Calculated properties

Crystal, Symmetry, Theory, Cell volume V [Å³], Number of atoms in the cell
monoclinic KTlFeBr5, C2/c, r2SCAN+U+rVV10, 1092, 32